Calculated properties

r2SCAN gives Mn2P [P4/nmm, tetragonal] a magnetic moment of 0.00 μB/formula unit.